At the r2SCAN+rVV10 level, BaMg2P2 (space group P-3m1) (calculated at 600 K) shows a phonon frequency below which 50% of the heat is carried for a grain size of 100 nm of 77 cm^-1 and a phonon frequency below which 90% of the heat is carried for a grain size of 100 nm of 211 cm^-1.